Computed values

O$_6$SbScSr$_2$(10-1) (P2$_1$/c, no. 14), top layer O, then O and O, from the bulk band edges
functional: r2SCAN
surface ionization energy: 6.69 eV

NaDySe2 (R-3m), (10-11) surface, ending in half a plane of Na over Se, from the bulk band edges
functional: r²SCAN+rVV10
remark: 4f levels left out
surface ionization energy: 5.22 eV

triclinic As$_3$Ca$_5$FO$_{12}$ apatite(100), top layer a half-occupied layer of Ca, then O, from the bulk band edges
functional: r2SCAN
surface ionization energy: 6.81 eV

Ga$_2$O$_7$Sb$_2$Sr(0001) (R32, no. 155), top layer a half-occupied layer of Sr, then 3 O, from the bulk band edges
functional: HSE06
surface ionization energy: 5.25 eV

H$_6$K$_2$N$_3$Na(112) (P4$_2$/m, no. 84), top layer 2 H (out of NH$_4$), then a half-occupied layer of K, NH$_2$ (out of NH$_4$) and N, from the bulk band edges
functional: HSE06
surface ionization energy: 4.39 eV

Sr4RuO6 (R-3c), (01-12) surface, ending in O over 2 Sr, from the bulk band edges
functional: r2SCAN
surface ionization energy: 2.98 eV

NiO$_8$P$_2$Sr$_2$(100) (P2$_1$/c, no. 14), top layer O, then Sr, from the bulk band edges
functional: HSE06
surface ionization energy: 6.41 eV

SmMg2H7 (P41212), (101) surface, ending in H over 2 H, from the bulk band edges
functional: HSE06
remark: 4f levels left out
surface ionization energy: 6.05 eV

B3PAsSb (Cm), (010) surface, 8.5 Å film
functional: HISS+SOC
surface ionization energy: 5.97 eV

AlGa$_2$N$_3$(010) (Imm2, no. 44), top layer GaN, then AlN, from the bulk band edges
functional: r2SCAN
surface ionization energy: 6.23 eV

vacancy-ordered double perovskite I$_6$PdRb$_2$(111), 6.4 Å film
functional: HSEsol
surface ionization energy: 6.17 eV

clathrate-I Si(100), top layer a half-occupied layer of Si, then 2 Si, from the bulk band edges
functional: r2SCAN
surface ionization energy: 5.59 eV
expt.: Si (Fd-3m): surface ionisation energy 5.11 eV (single crystal, (100) face, photoelectric yield threshold)

Ga$_4$SSe$_3$ (Pmc2$_1$, no. 26), isolated sheet, 2 layers
functional: r²SCAN+D4
remark: doubtful
surface ionization energy: 5.90 eV

GaNa$_3$S$_3$(100) (P2$_1$/c, no. 14), top layer S, then Na, from the bulk band edges
functional: r2SCAN
surface ionization energy: 5.43 eV

ordered In$_{0.5}$Al$_{0.5}$Cl$_2$ (Pnma, orthorhombic), (001) surface, terminated by Cl over Cl and 2 Cl, from the bulk band edges
functional: HSE06
surface ionization energy: 7.66 eV

Ba$_4$BrHN$_2$(11-20) (R-3m, no. 166), 10.0 Å film
functional: HSE06
surface ionization energy: 2.73 eV